First-principles data

Task: estimate the r²SCAN result for ZrTi2Ni (Cmcm).
Answer: formation energy with respect to competing phases 44 meV per atom, atomization energy per atom 5.12 eV/atom and total DOS at the Fermi energy 1.18 per eV per atom

Q: What does r²SCAN give for LaIrGe (I41md)?
A: The electric field gradient Vzz at La is -7.67 ×10²¹ V/m², the ηQ(La) is 0.28, the magnitude of e²qQ/h at the La site is 38.2 MHz, the highest NQR transition frequency for La is 8.12 MHz, the electric field gradient Vzz at Ge is 8.96 ×10²¹ V/m² and the ηQ(Ge) is 0.56.

Q: What does r2SCAN+rVV10 give for C7H7BBr2O4 (P-1)?
A: The energy above the ground-state hull is 251 meV per atom, the atomization energy per atom is 4.86 eV/atom and the mass per unit volume is 2.17 g/cc.

Q: What does r²SCAN give for Ti4PTe5 (C2/m)?
A: The theoretical VBM–CBM gap is 0.00 eV.

Q: What does r²SCAN give for Ba6PdAg5 (Cmmm)?
A: The electric field gradient Vzz at Pd is -0.33 ×10²¹ V/m², the ηQ(Pd) is 0.37, the magnitude of e²qQ/h at the Pd site is 5.32 MHz and the highest NQR transition frequency for Pd is 1.56 MHz.

Task: estimate the r²SCAN result for La2Cu4Ga3Al (P-4m2).
Answer: ε2 at 3 eV excluding the intraband (Drude) term 9.5 and ε2 at 5 eV excluding the intraband (Drude) term 8.4

Task: estimate the r²SCAN result for RaLa2CoS5 (I4/mcm).
Answer: avg. Bader charge (Ra) 1.56 e, avg. Bader charge (La) 1.91 e, avg. Bader charge (Co) 0.89 e and avg. Bader charge (S) -1.25 e

Task: estimate the r2SCAN+U result for K2FeF6 (C2/m).
Answer: nearest-neighbour Fe–F distance 1.79 angstrom and nearest-neighbour K–F distance 2.75 angstrom

Task: estimate the PET-MAD-S 1.6 (machine-learned potential) result for InAlPAs (R3m) (ε_biax = +1% in the (0001) plane).
Answer: average lattice thermal conductivity at 300 K 32.27 W/mK, κL perpendicular to c at 300 K 33.93 W/mK, c-axis phonon thermal conductivity κph at T = 300 K 28.94 W/mK and orientation-averaged phonon thermal conductivity at 300 K for isotopically pure material 32.33 W/mK

Task: estimate the r2SCAN+rVV10 result for Cs4AuI7 (C2/m).
Answer: nearest-neighbour Au–I distance 2.62 angstrom, NN I–I separation 3.07 angstrom and nearest-neighbour Cs–I distance 3.70 angstrom

Q: What does r²SCAN give for BaLa2Ag2In2 (R-3m)?
A: The mean atoms-in-molecules (AIM) basin volume for Ba is 31.4 Å^3, the mean atoms-in-molecules (AIM) basin volume for La is 28.0 Å^3, the mean atoms-in-molecules (AIM) basin volume for Ag is 31.0 Å^3 and the mean atoms-in-molecules (AIM) basin volume for In is 34.8 Å^3.

Q: What does HSE give for Ba7Zr(BO3)6 (R-3)?
A: The theoretical smallest direct gap is 5.80 eV and the theoretical band gap including spin-orbit coupling is 5.74 eV.

Q: What does r²SCAN give for Ca4In3Si (Pmm2)?
A: The stiffness matrix element C11 is 59.6 GPa, the stiffness matrix element C12 is 35.9 GPa, the stiffness matrix element C13 is 30.8 GPa, the stiffness matrix element C22 is 49.6 GPa, the stiffness matrix element C23 is 17.6 GPa and the stiffness matrix element C33 is 82.4 GPa.

Q: What does r²SCAN give for Sc2Ni3Si (R-3m)?
A: The λ at the reflectance dip is 400 nm and the dip reflectance is 42 %.

Task: estimate the r2SCAN+SOC result for C16H11Cl2NOS (P-1).
Answer: r2SCAN+SOC band gap 2.85 eV

Q: What does HSE06+SOC give for hole carriers in cubic Ba2BiTaO6?
A: The 600 K Seebeck coefficient when doped to 1e+18 carriers per cubic centimeter is 573 μV K⁻¹, the 600 K Seebeck coefficient when doped to 1e+19 carriers per cubic centimeter is 376 μV K⁻¹, the 600 K Seebeck coefficient when doped to 1e+20 carriers per cubic centimeter is 190 μV K⁻¹ and the 600 K Seebeck coefficient when doped to 1e+21 carriers per cubic centimeter is 70 μV K⁻¹.